TaNSe [Pmmn, no. 59] was studied in r2SCAN, where its total magnetic moment equals 0.00 μB/formula unit.
rubidium manganese bromide (Rb₃Mn₂Br₇) [I4/mmm, no. 139] was studied in r2SCAN+rVV10 (remark: not the ground state), where its total spin moment equals 10.00 μB per formula unit.
Co₃Pd intermetallic [Pmmm, no. 47] was studied in PBEsol (remark: another spin order may be lower), where its magnetic moment equals 5.47 μB/formula unit.
Ta₃FeIr₄ intermetallic [Cmmm, no. 65] was studied in PBEsol (remark: another spin order may be lower), where its total moment μ_tot equals 0.92 μB per formula unit.
VCo5Ir6 [Immm] was studied in r2SCAN, where its total spin moment equals 0.00 μB/formula unit.
Within r2SCAN+rVV10, Sr3Ge2O7 [P-1] is found to have a net magnetic moment of 0.00 μB/formula unit.
Within r2SCAN+rVV10, Sr2Bi2Sn3I10 [R3m] is found to have a net moment per formula unit of 0.00 μB.
Within r2SCAN+rVV10, USnTe4 [Imm2] (remark: the magnetic order is undecided) is found to have a magnetic moment of 2.00 μB per formula unit.
chromium cobalt boride (CrCoB) [Fmmm, no. 69] was studied in PBEsol+SOC, where its net moment per formula unit equals 0.91 μB.
Within r2SCAN, TiFeOsSi [F-43m] is found to have a magnetic moment of 0.00 μB per formula unit.
Within rev-vdW-DF2, Si₂₄TeSe₄₇ [P1, no. 1] is found to have a total magnetic moment of 0.00 μB/formula unit.
Within r2SCAN, calcium silver oxide (Ca₃AgO₄) [Pm3̄m, no. 221] is found to have a total magnetic moment per formula unit of 0.00 μB.
Within RPBE, barium titanium tantalum oxide (Ba₂TiTaO₆) [P4/mmm, no. 123] is found to have a magnetic moment of 0.41 μB per formula unit.
Within r2SCAN, sodium manganese hydride (Na₃MnH₆) [R3̄, no. 148] (remark: another spin order may be lower) is found to have a magnetic moment of 2.0 μB/formula unit.
Within r2SCAN+rVV10, Ca3NF3 [Pm-3m] is found to have a net moment m per formula unit of 0.00 μB.
Fe3Co [P4/mmm] was studied in r2SCAN, where its magnetic moment equals 9.79 μB/formula unit.
barium calcium antimonide (BaCaSb) [P6̄2m, no. 189] was studied in r2SCAN+rVV10, where its net magnetic moment equals 1.00 μB per formula unit.
BaSrNb2O6 [P4/mmm] was studied in r2SCAN, where its magnetic moment per formula unit equals 0.00 μB.
Within r2SCAN, magnesium zinc tungsten oxide (MgZnWO₅) [C2/m, no. 12] is found to have a total moment μ_tot of 0.00 μB per formula unit.
Within r2SCAN+rVV10, Hf3Zr2Sb3 [P63/mcm] is found to have a total magnetic moment of 0.00 μB per formula unit.
Within PBE, calcium ruthenium boride (CaRu₄B₄) [P4₂/n, no. 86] is found to have a magnetic moment of 0.00 μB/formula unit.
Y2Mg2B2N5Cl [R-3m] was studied in r2SCAN, where its net magnetic moment equals 0.00 μB/formula unit.
Within HLE17, Mg₂V₂IBr₇ [Cm, no. 8] (remark: not the ground state) is found to have a total magnetic moment per formula unit of 6.00 μB.
Within r2SCAN, thortveitite-type In₂Ge₂O₇ is found to have a magnetic moment per formula unit of 0.00 μB.
potassium manganese hydride (K₂MnH₆) [Fm3̄m, no. 225] was studied in PBE, where its magnetic moment equals 0.00 μB per formula unit.
Within r2SCAN, KY(CO₃)₂ [C2/c, no. 15] is found to have a total moment μ_tot of 0.00 μB per formula unit.
Within r2SCAN+rVV10, cesium magnesium bromide (Cs₂MgBr₄) [I4/mmm, no. 139] is found to have a total magnetic moment of 0.00 μB per formula unit.
CoIr₂ intermetallic [P3̄m1, no. 164] was studied in RPBE (remark: doubtful; other calculations of this phase find no net moment), where its net moment m per formula unit equals 1.52 μB.
Within r2SCAN, yttrium telluride (Y₃Te₂) [Pnma, no. 62] is found to have a total magnetic moment of 0.00 μB/formula unit.
Within OFR2, IrCo₄NiGa₂ intermetallic [R3̄m, no. 166] (remark: another spin order may be lower) is found to have a total moment μ_tot of 6.95 μB per formula unit.
RhOCl [Pmmn] was studied in r2SCAN+rVV10, where its magnetic moment per formula unit equals 0.00 μB.
lanthanum tantalum nitride (LaTaN₃) [Imma, no. 74] was studied in r2SCAN, where its total moment μ_tot equals 0.98 μB per formula unit.